According to AM05, rutile-type MnF2 (remark: not the ground state) has a cell volume (6 atoms) of 79.08 Å³ and a volume per atom of 13.18 Å³.
According to rMS-RPBEl, Ti4SiCN2 (space group Pmm2) has a cell volume V of 104.9 Å³ and a number of atoms in the cell of 8.